Computed values

When MgPt in P213 is calculated with DFT-PBE, the unit-cell volume is 131.9 Å³ and the number of atoms in the cell is 8. We ran r2SCAN+rVV10 on Si2SBr2 in Cmcm, #63 and found that its unit-cell volume (Z = 4) is 561.6 Å³ and its volume per atom is 28.08 Å³.